| compound | symmetry | method | result |
|---|---|---|---|
| Ni21Sn2P6 | Fm-3m | r²SCAN | unit cell volume (116 atoms) 1333 Å³ |
| TiPt4 | P4/mmm | r²SCAN | unit cell volume 302.2 Å³; number of formula units Z 4 |
| Ba3Au4Ge2 | C2/m | r²SCAN | unit cell volume 511.2 Å³; number of atoms in the cell 18; volume per atom 28.40 Å³ |
| Sr3BrF5 | Cmcm | GGA-PBE | unit cell volume (36 atoms) 655.6 Å³ |
| CeAcSbO2 | I4mm | r²SCAN | unit cell volume 228.1 Å³; number of atoms in the cell 10 |
| La6Zn2Ga | Fmmm | r²SCAN | unit cell volume 1097 Å³; number of formula units Z 4 |
| TiNb2MoN4 | P3m1 | PET-MAD-S 1.6 (machine-learned potential) | unit cell volume 83.01 Å³; number of formula units Z 1 |
| Ba4FeCuO4F4 | Cmmm | GGA-PBEsol | unit cell volume 443.7 Å³; number of formula units Z 2; volume per atom 15.85 Å³ |
| C5H2Cl2N4 | P212121 | r2SCAN+rVV10 | unit cell volume 681.7 Å³; number of formula units Z 4; volume per atom 13.11 Å³ |
| SnZnSe2 | R-3m | GGA-PBE | unit cell volume (hexagonal axes, 12 atoms) 280.9 Å³ |
| Ra2Ge | Pnma | r²SCAN | unit cell volume 517.2 Å³; number of atoms in the cell 12; volume per atom 43.10 Å³ |
| Pd3Te2 | P-421m | r²SCAN | unit cell volume 223.8 Å³; number of atoms in the cell 10 |
| Cd4GeSiO8 | P2/m | rev-vdW-DF2 | unit cell volume 162.3 Å³; number of formula units Z 1 |
| defect chalcopyrite CdIn2Te4 | I-4 | revPBE | unit cell volume (Z = 2) 547.5 Å³; volume per atom 39.11 Å³ |
| LaSH | P-6m2 | WC | unit cell volume (Z = 1) 53.01 Å³ |
| HfWO5 | C2 | PET-OMat-S+D3(BJ) (machine-learned potential) | unit cell volume 346.2 Å³; number of atoms in the cell 28 |